Simulation summary

SrLaAuSi$_{3}$ (Fmmm) by r²SCAN => color coordinate L* 73, a* -5, CIELAB b* 1, chroma (C*$_{ab}$) 5